DFT results

formula; space group; theory; result
Y₃Rh₂Ge₄; C2/m; r²SCAN; elastic constant (C46) 5.1 GPa
K2Co(SeO4)2·6H2O; P21/c; r2SCAN+U; "elastic constant (C11) 38.2 GPa; elastic constant (C12) 19.9 GPa; elastic constant (C13) 21.3 GPa; elastic constant (C22) 40.2 GPa; elastic constant (C23) 17.0 GPa; elastic constant (C33) 46.1 GPa"
Nb2VC2; C2/m; r²SCAN; "elastic constant (C11) 474 GPa; elastic constant (C12) 87.4 GPa; elastic constant (C13) 146 GPa; elastic constant (C22) 547 GPa; elastic constant (C23) 122 GPa; elastic constant (C33) 390 GPa"
K₂ThMo₃O₁₂; C2/c; r²SCAN; elastic constant (C46) -2.1 GPa
Hf₃CoRu₂; P4/mmm; r²SCAN; "elastic constant (C11) 355 GPa; elastic constant (C12) 105 GPa; elastic constant (C13) 110 GPa; elastic constant (C33) 315 GPa; elastic constant (C44) 84.4 GPa; elastic constant (C66) 83.6 GPa"
BaSc2O4; C2/c; r²SCAN; "elastic constant (C11) 268 GPa; elastic constant (C12) 91.5 GPa; elastic constant (C13) 73.5 GPa; elastic constant (C22) 207 GPa; elastic constant (C23) 61.3 GPa; elastic constant (C33) 244 GPa"
Fe₅Ti₃O₁₂; P1; r2SCAN+U; "elastic constant (C45) -0.9 GPa; elastic constant (C46) 0.1 GPa; elastic constant (C56) 5.1 GPa"
HfTi₅C₆; C2/m; r²SCAN; elastic constant (C46) 6.0 GPa
Ca₄Zr₃TaN₈; R3̄m; r²SCAN; "elastic constant (C11) 398 GPa; elastic constant (C12) 92.1 GPa; elastic constant (C13) 80.6 GPa; elastic constant (C33) 363 GPa; elastic constant (C44) 126 GPa; elastic constant (C14) -5.9 GPa"
KPO₂NH; R3̄; r²SCAN; "elastic constant (C11) 62.0 GPa; elastic constant (C12) 21.8 GPa; elastic constant (C13) 21.3 GPa; elastic constant (C33) 68.0 GPa; elastic constant (C44) 17.8 GPa; elastic constant (C14) 1.6 GPa"
Ca₃Ir₂C; C2/c; r²SCAN; "elastic constant (C11) 147 GPa; elastic constant (C12) 48.4 GPa; elastic constant (C13) 80.0 GPa; elastic constant (C22) 119 GPa; elastic constant (C23) 48.8 GPa; elastic constant (C33) 114 GPa"
La₃IrAl₃Ge₂; P6̄2m; r²SCAN; "elastic constant (C11) 111 GPa; elastic constant (C12) 56.4 GPa; elastic constant (C13) 61.2 GPa; elastic constant (C33) 179 GPa; elastic constant (C44) 77.3 GPa"
RbNbCl₆; C2/c; r2SCAN+rVV10; "elastic constant (C44) 8.5 GPa; elastic constant (C55) 8.5 GPa; elastic constant (C66) 8.4 GPa; elastic constant (C15) -1.1 GPa; elastic constant (C25) 0.9 GPa; elastic constant (C35) 1.3 GPa"
Li(XeF2)3(AsF6); P21; r2SCAN+rVV10; "elastic constant (C11) 33.0 GPa; elastic constant (C12) 8.3 GPa; elastic constant (C13) 6.2 GPa; elastic constant (C22) 30.5 GPa; elastic constant (C23) 5.0 GPa; elastic constant (C33) 29.9 GPa"
NiIrTe4; P2/m; r2SCAN+rVV10; "elastic constant (C11) 61.1 GPa; elastic constant (C12) 24.5 GPa; elastic constant (C13) 36.9 GPa; elastic constant (C22) 150 GPa; elastic constant (C23) 49.6 GPa; elastic constant (C33) 146 GPa"
Sr3Ta4O12; Im-3; r²SCAN; "elastic constant (C11) 408 GPa; elastic constant (C12) 85.4 GPa; elastic constant (C44) 86.7 GPa"
Mg4In2Sn3; P-1; r²SCAN; "elastic constant (C44) 12.4 GPa; elastic constant (C55) 18.6 GPa; elastic constant (C66) 18.0 GPa; elastic constant (C14) -0.2 GPa; elastic constant (C15) -0.6 GPa; elastic constant (C16) -0.4 GPa"
Sr3Ga4Si2; C2/m; r²SCAN; elastic constant (C46) -9.2 GPa
La2Ti2O5Se2; C2/m; r²SCAN; "elastic constant (C44) 43.0 GPa; elastic constant (C55) 42.6 GPa; elastic constant (C66) 15.9 GPa; elastic constant (C15) -6.0 GPa; elastic constant (C25) -0.9 GPa; elastic constant (C35) -5.6 GPa"
Ca5CrN5; C2/m; r²SCAN; "elastic constant (C44) 21.0 GPa; elastic constant (C55) 33.2 GPa; elastic constant (C66) 40.9 GPa; elastic constant (C15) 0.7 GPa; elastic constant (C25) -3.3 GPa; elastic constant (C35) 9.4 GPa"
TiPSe; Immm; r²SCAN; "elastic constant (C11) 197 GPa; elastic constant (C12) 39.2 GPa; elastic constant (C13) 76.8 GPa; elastic constant (C22) 321 GPa; elastic constant (C23) 58.6 GPa; elastic constant (C33) 209 GPa"
Pt9Zn2Sn; P4/mmm; r²SCAN; "elastic constant (C11) 303 GPa; elastic constant (C12) 199 GPa; elastic constant (C13) 193 GPa; elastic constant (C33) 295 GPa; elastic constant (C44) 88.6 GPa; elastic constant (C66) 99.7 GPa"
NiCu₄ZnAl₂; P4/mmm; r²SCAN; "elastic constant (C11) 176 GPa; elastic constant (C12) 129 GPa; elastic constant (C13) 145 GPa; elastic constant (C33) 168 GPa; elastic constant (C44) 93.5 GPa; elastic constant (C66) 102 GPa"
CaZn3Al; I4mm; r²SCAN; "elastic constant (C11) 102 GPa; elastic constant (C12) 27.1 GPa; elastic constant (C13) 52.0 GPa; elastic constant (C33) 93.3 GPa; elastic constant (C44) 26.6 GPa; elastic constant (C66) 27.5 GPa"
La2FeIr4P3; P-4m2; r²SCAN; "elastic constant (C11) 286 GPa; elastic constant (C12) 137 GPa; elastic constant (C13) 130 GPa; elastic constant (C33) 307 GPa; elastic constant (C44) 100 GPa; elastic constant (C66) 98.6 GPa"
C₁₂H₂₆Cl₂N₂O₂; P1̄; r2SCAN+rVV10; "elastic constant (C11) 22.7 GPa; elastic constant (C12) 15.4 GPa; elastic constant (C13) 8.8 GPa; elastic constant (C22) 31.5 GPa; elastic constant (C23) 14.3 GPa; elastic constant (C33) 24.9 GPa"
Ge₄Se₉; Pca2₁; r2SCAN+rVV10 and r2SCAN; "elastic constant (C11) 54.7 GPa; elastic constant (C12) 9.2 GPa; elastic constant (C13) 3.0 GPa; elastic constant (C22) 47.7 GPa; elastic constant (C23) 4.8 GPa; elastic constant (C33) 15.5 GPa"
Ta2PdS6; C2/m; r2SCAN+rVV10; "elastic constant (C44) 23.7 GPa; elastic constant (C55) 19.0 GPa; elastic constant (C66) 11.0 GPa; elastic constant (C15) 5.2 GPa; elastic constant (C25) 2.6 GPa; elastic constant (C35) 19.9 GPa"
Eu3Ga2P4; C2/c; r²SCAN; elastic constant (C46) -1.4 GPa
La₂Pd₃CuGe₄; P4̄m2; r²SCAN; "elastic constant (C11) 179 GPa; elastic constant (C12) 61.2 GPa; elastic constant (C13) 96.2 GPa; elastic constant (C33) 157 GPa; elastic constant (C44) 51.0 GPa; elastic constant (C66) 30.4 GPa"
La₃AsN; C2/m; r2SCAN+rVV10; elastic constant (C46) -1.7 GPa
KFeBP2O8(OH); P21/c; r2SCAN+U; "elastic constant (C44) 23.2 GPa; elastic constant (C55) 31.0 GPa; elastic constant (C66) 45.6 GPa; elastic constant (C15) 28.8 GPa; elastic constant (C25) 14.1 GPa; elastic constant (C35) 25.6 GPa"